r²SCAN run on cubic Cu2InLa (Fm-3m) finished: volume of the conventional unit cell (16 atoms) = 321.6 Å³
r²SCAN run on monoclinic BaN3Th2 (C2/m) finished: conventional cell volume = 452.9 Å³, number of atoms in the cell = 24
MACE-MPA-0 (machine-learned potential) run on SmYCo (Immm) finished: cell volume (Z = 4) = 301.9 Å³
LDA run on orthorhombic ordered In0.75Ga0.25Sb0.25As0.75 (Amm2) finished: volume of the conventional unit cell (16 atoms) = 442.7 Å³, volume per atom = 27.67 Å³
PET-OMat-S (machine-learned potential) run on monoclinic AlCo2Ge2 (C2/m) finished: conventional cell volume (Z = 2) = 136.9 Å³
MS2 run on cubic F6MgTl2Zn (Fm-3m) finished: unit-cell volume = 551.0 Å³, number of formula units Z = 4
r2SCAN+SOC run on tetragonal Al2Ru3Ti (P4/mmm) finished: cell volume V = 81.99 Å³, number of formula units Z = 1
LDA run on D022 Al3Ti finished: unit cell volume (8 atoms) = 121.2 Å³
PBE run on hexagonal GaInO3 (P6_3/mmc) finished: cell volume V (10 atoms) = 119.7 Å³
HSE06 run on monoclinic CdHg5Mg4Te10 (C2) finished: unit-cell volume = 1388 Å³, number of formula units Z = 2
r2SCAN+SOC run on Ti2GaAl3 (R-3m) finished: conventional cell volume (hexagonal axes, 18 atoms) = 281.0 Å³, volume per atom = 15.61 Å³
LDA run on monoclinic Si3Te4 (C2/m) finished: volume of the unit cell = 356.2 Å³, number of formula units Z = 2, volume per atom = 25.44 Å³
r2SCAN+rVV10 run on tetragonal AsCo4Ni4P3 (I4mm) finished: volume of the unit cell = 267.9 Å³, number of formula units Z = 2, volume per atom = 11.16 Å³
rSCAN run on t-Se finished: volume of the conventional unit cell = 86.11 Å³, number of atoms in the cell = 3
PET-OMat-S (machine-learned potential) run on Y2Pt4In3 (P-3m1) finished: cell volume = 187.0 Å³, number of atoms in the cell = 9, volume per atom = 20.78 Å³
PBEsol run on monoclinic IrPt2V3 (C2/m) finished: volume of the unit cell (Z = 2) = 163.8 Å³
r²SCAN run on cubic AlLa2Mg (Fm-3m) finished: conventional cell volume = 468.1 Å³, number of atoms in the cell = 16
LDA run on cubic AuNb6Pt (Pm-3) finished: conventional cell volume = 133.6 Å³, number of atoms in the cell = 8, volume per atom = 16.71 Å³
rVV10 run on trigonal HfPtSe6Ti (P3m1) finished: cell volume = 212.5 Å³, number of formula units Z = 1, volume per atom = 23.61 Å³
GFN1-xTB (tight binding) run on SiC (P63/mmc) finished: cell volume (4 atoms) = 38.25 Å³, volume per atom = 9.563 Å³
PBEsol run on trigonal C3Ge3Si5Sn (P3m1) finished: cell volume (Z = 1) = 180.6 Å³
r2SCAN+rVV10 run on monoclinic MoTaWZr (Pm) finished: conventional cell volume (4 atoms) = 70.22 Å³
r²SCAN run on orthorhombic AlHf2Nb (Cmcm) finished: volume of the conventional unit cell = 308.6 Å³, number of atoms in the cell = 16
r²SCAN run on cubic BV (Fm-3m) finished: cell volume V (Z = 4) = 77.84 Å³